Computed values

Gd₅As₂O₁₀I (space group #12)
functional: DFT-r2SCAN
mean phonon frequency (Gd): 132 cm-1
mean phonon frequency (As): 246 cm-1
mean phonon frequency (O): 395 cm-1
mean phonon frequency (I): 88 cm-1

Cu₃Er₂RbS₅ (space group #63)
functional: DFT-r2SCAN
mean phonon frequency (Rb): 84 cm-1
mean phonon frequency (Er): 107 cm-1
mean phonon frequency (Cu): 102 cm-1
mean phonon frequency (S): 247 cm-1

SrAlB3O7 (space group Cmme)
functional: DFT-r2SCAN
mean phonon frequency (Sr): 149 cm-1
mean phonon frequency (Al): 420 cm-1
mean phonon frequency (B): 833 cm-1
mean phonon frequency (O): 578 cm-1

Zn2Al2S5 (space group P21)
functional: DFT-r2SCAN
mean phonon frequency (Zn): 146 cm-1
mean phonon frequency (Al): 332 cm-1
mean phonon frequency (S): 266 cm-1

RbGaS2 (space group C2/c)
functional: r2SCAN+rVV10
mean phonon frequency (Rb): 75 cm-1
mean phonon frequency (Ga): 186 cm-1
mean phonon frequency (S): 239 cm-1

Li8GeO6 (space group P63cm)
functional: DFT-r2SCAN
mean phonon frequency (Li): 445 cm-1
mean phonon frequency (Ge): 299 cm-1
mean phonon frequency (O): 426 cm-1

γ-AlH₃
functional: DFT-r2SCAN
mean phonon frequency (Al): 308 cm-1
mean phonon frequency (H): 1125 cm-1

NiMg₄O₅ (space group #12)
functional: r2SCAN+U
mean phonon frequency (Mg): 351 cm-1
mean phonon frequency (Ni): 230 cm-1
mean phonon frequency (O): 447 cm-1

Ba2Mg3Si4 (space group C2/m)
functional: DFT-r2SCAN
mean phonon frequency: 197 cm-1
Debye temperature of the mean phonon frequency: 377 K
widest phonon gap: 15 cm-1
zero point energy: 36.6 meV/atom
isochoric specific heat at 298 K: 0.448 J/(g K)

ZnCu₂SiSeS₃ (space group #8)
functional: DFT-r2SCAN
mean phonon frequency (Cu): 121 cm-1
mean phonon frequency (Zn): 140 cm-1
mean phonon frequency (Si): 369 cm-1
mean phonon frequency (Se): 169 cm-1
mean phonon frequency (S): 283 cm-1

GaBe₂CuS₄ (space group #121)
functional: DFT-r2SCAN
mean phonon frequency (Cu): 134 cm-1
mean phonon frequency (Be): 465 cm-1
mean phonon frequency (Ga): 191 cm-1
mean phonon frequency (S): 293 cm-1

Sc₂CF₂ (space group #164)
functional: r2SCAN+rVV10
mean phonon frequency (Sc): 264 cm-1
mean phonon frequency (C): 542 cm-1
mean phonon frequency (F): 292 cm-1

AlPt₂Mg₃ (space group #227)
functional: DFT-r2SCAN
mean phonon frequency (Mg): 233 cm-1
mean phonon frequency (Pt): 95 cm-1
mean phonon frequency (Al): 273 cm-1

FeSi-type MnSi
functional: DFT-r2SCAN
mean phonon frequency (Mn): 241 cm-1
mean phonon frequency (Si): 303 cm-1

caoxite (CaC₂O₄·3H₂O)
functional: r2SCAN+rVV10
mean phonon frequency (Ca): 221 cm-1
mean phonon frequency (H): 1687 cm-1
mean phonon frequency (C): 969 cm-1
mean phonon frequency (O): 450 cm-1

CdMgSi₂P₄ (space group #82)
functional: DFT-r2SCAN
mean phonon frequency (Mg): 248 cm-1
mean phonon frequency (Cd): 100 cm-1
mean phonon frequency (Si): 351 cm-1
mean phonon frequency (P): 299 cm-1

Ni3Sn-type Al₃La (space group #194)
functional: DFT-r2SCAN
mean phonon frequency (La): 112 cm-1
mean phonon frequency (Al): 232 cm-1

Al₂SrC₂ (space group #164)
functional: DFT-r2SCAN
mean phonon frequency (Sr): 141 cm-1
mean phonon frequency (Al): 363 cm-1
mean phonon frequency (C): 516 cm-1

CrZrSi (space group #62)
functional: DFT-r2SCAN
mean phonon frequency (Zr): 174 cm-1
mean phonon frequency (Cr): 202 cm-1
mean phonon frequency (Si): 317 cm-1

La3YFe4O12 (space group Pm)
functional: r2SCAN+U
mean phonon frequency (La): 132 cm-1
mean phonon frequency (Y): 161 cm-1
mean phonon frequency (Fe): 256 cm-1
mean phonon frequency (O): 388 cm-1

Sn₄AuNi₂ (space group #166)
functional: DFT-r2SCAN
mean phonon frequency (Ni): 171 cm-1
mean phonon frequency (Au): 82 cm-1
mean phonon frequency (Sn): 120 cm-1

C10H6Cl6N2Zn (space group P-4b2)
functional: r2SCAN+rVV10
mean phonon frequency (Zn): 138 cm-1
mean phonon frequency (C): 852 cm-1
mean phonon frequency (N): 735 cm-1
mean phonon frequency (H): 1670 cm-1
mean phonon frequency (Cl): 192 cm-1

Li₂PtO₆H₆ (space group #147)
functional: r2SCAN+rVV10
mean phonon frequency (Li): 338 cm-1
mean phonon frequency (Pt): 184 cm-1
mean phonon frequency (O): 441 cm-1
mean phonon frequency (H): 1709 cm-1

PtFeMg₂O₆ (space group #146)
functional: r2SCAN+U
mean phonon frequency (Mg): 309 cm-1
mean phonon frequency (Fe): 239 cm-1
mean phonon frequency (Pt): 200 cm-1
mean phonon frequency (O): 442 cm-1